Calculated properties

ZnAlSbTe (R3m, no. 160)
functional: HSEsol
calculated least direct gap: 1.99 eV
calculated band gap with spin-orbit coupling: 1.74 eV
density: 5.00 g/cm³
energy above competing phases: 10 meV/atom

CoTiV4O12 (C2, no. 5)
functional: r²SCAN+U
elastic constant (C44): 42.7 GPa
elastic constant (C55): 33.7 GPa
elastic constant (C66): 46.1 GPa
elastic constant (C15): -4.2 GPa
elastic constant (C25): -21.5 GPa
elastic constant (C35): -18.0 GPa

Y2NiCu4Ga3 (P-4m2, no. 115)
functional: DFT-r2SCAN
formation energy: -0.4 eV per atom

SmPd2Ge2 (I4/mmm, no. 139)
functional: DFT-r2SCAN
bulk modulus: 122 GPa

NaNb0.75Ta0.25O3/KNbO3, pseudomorphic on SrTiO3(001)
functional: a dielectric-dependent hybrid+SOC
hole barrier from the first layer into the second: -0.136 eV
calculated first layer's gap: 3.614 eV
calculated second layer's gap: 2.983 eV

ScGa2 (103) (Imma, no. 74), top layer Sc, then 2 Ga
functional: DFT-r2SCAN
work function: 4.2 eV

Ba2NbSbO6 (Pmmn, no. 59)
functional: DFT-r2SCAN
hole mass (along c): 0.56 m_e
hole mass (along a): 0.70 m_e
hole mass (along b): 1.6 m_e

RbTlNpSe3 (P2_1/m, no. 11)
functional: r²SCAN+rVV10
volume: 32 Å³ per atom

filled skutterudite CaRu4As12
functional: DFT-r2SCAN
states at the Fermi level: 0.32 per eV per atom

CsRh(HF2)F4 (P-1, no. 2)
functional: DFT-r2SCAN
site moments (Rh): 0.55 μB

BaCrF6 (R-3m, no. 166), +1% biaxial strain in the (0001) plane, other dimensions held
functional: DFT-PBEsol
net magnetic moment: 0.2 μB per atom

YZn3/O-terminated diamond(001) metal-semiconductor junction
functional: r²SCAN with HSE06 band edges
remark: this method failed its lab check
electron barrier: 3.08 eV
hole barrier: 2.22 eV

Pnna GeAsSe(001) on P-1 HfZrO4(001) [baddeleyite (001)]
functional: r²SCAN+rVV10
work of separation: 0.53 J/m²
shortest distance across: 2.81 Å
interface dipole: -0.81 eV

Rh2Cu3Zn3 (Pmmm, no. 47)
functional: DFT-r2SCAN
phonon energy below which half of the resistivity at 77 K lies: 13 meV

Ag3AlSe3 (P21/c)
functional: r²SCAN+rVV10
field gradient Vzz (Al): -1.58 ×10²¹ V/m²
field gradient's asymmetry (Al): 0.85
quadrupole coupling size (Al): 5.59 MHz
highest NQR line (Al): 1.52 MHz

CsTiCl3 (C2/m, no. 12)
functional: r²SCAN+U+rVV10 shifted to the HSE06 gap
refractive index at long wavelengths: 1.79
electronic permittivity: 3.20
refractive index at 589 nm: 1.84
birefringence at long wavelengths: 0.107
birefringence at 589 nm: 0.165
onset of direct absorption at 1 per μm: 2.87 eV